We ran r²SCAN on Sr<sub>5</sub>Pd<sub>2</sub>Ga (I4/mcm, No. 140) and found that its interband contribution to ε<sub>2</sub> at 3 eV is 5.0 and its interband contribution to ε<sub>2</sub> at 5 eV is 2.9.
We ran r2SCAN with hybrid band edges on La<sub>0.7</sub>Si<sub>0.3</sub>O<sub>1.65</sub> on top of 4H-SiC (remark: a learned potential made the glass) and found that its valence band offset (barrier for holes from 4H-SiC into La<sub>0.7</sub>Si<sub>0.3</sub>O<sub>1.65</sub>) is 1.404 eV.